Hf₂NiCu (P2₁/m, #11) (spin-restricted) was studied in DFT-PBE, where its formation energy from the elements equals -0.31 eV atom⁻¹.
PbV₃Ge₄ (Amm2, #38) was studied in DFT-PBE, where its formation energy from the elements equals 0.29 eV atom⁻¹.